Calculated properties

Cs3As5O9 (P31m) | r2SCAN | shear modulus of elasticity 9 GPa | Young's modulus 22 GPa
NiAs-type cobalt monoantimonide | r2SCAN | shear modulus of elasticity 77 GPa | Young's modulus 196 GPa
Cs2HgSnPo4 (C2) | r²SCAN+rVV10 | shear modulus of elasticity 5 GPa | Young's modulus 13 GPa
Mg2CdSb2 (Cm) | r²SCAN+rVV10 | shear modulus of elasticity 15 GPa | Young's modulus 39 GPa
NbRu3B (Pm-3m), no spin | r2SCAN | shear modulus of elasticity 181 GPa | Young's modulus 448 GPa
CrFeBe4 (F-43m), no spin | r2SCAN | shear modulus of elasticity 170 GPa | Young's modulus 395 GPa
ScNi2Al5 (I4/mmm) | r2SCAN | shear modulus of elasticity 82 GPa | Young's modulus 198 GPa
Na2PtHgBi2 (I-42d), no spin | r2SCAN | shear modulus of elasticity 16 GPa | Young's modulus 43 GPa